DFT results

[PBEsol] w-BAs: unit cell volume (4 atoms) = 54.55 Å³, volume per atom = 13.64 Å³
[HSE06] Mo₆V (#166): unit cell volume (hexagonal axes) = 316.3 Å³, number of formula units Z = 3
[HSE06] YTi3 (P63/mmc): cell volume V (Z = 2) = 165.3 Å³
[rVV10] HgNbI₄ (#12): cell volume (12 atoms) = 446.9 Å³
[HSE06] BiInCd₂O₆ (#146): cell volume V (hexagonal axes) = 398.5 Å³, number of atoms in the cell = 30
[BEEF-vdW] NiSc₃ (#71): cell volume = 160.7 Å³, number of atoms in the cell = 8
[MS0] TaTi₃C₂Al₂ (#25): unit-cell volume = 118.4 Å³, number of atoms in the cell = 8, volume per atom = 14.80 Å³
[r2SCAN] Pd₂Dy₅Sb (#140): unit cell volume = 808.0 Å³, number of formula units Z = 4, volume per atom = 25.25 Å³
[PBEsol] Ti2Au (I4/mmm): unit cell volume (Z = 2) = 99.46 Å³
[PBE] ZrSi₂ (#62): unit-cell volume (12 atoms) = 204.2 Å³, volume per atom = 17.02 Å³
[RPBE] AlYO₃ (#62): cell volume V (Z = 4) = 214.0 Å³, volume per atom = 10.70 Å³
[r2SCAN] Er3B5O12 (Pmna): unit cell volume = 731.2 Å³, number of formula units Z = 4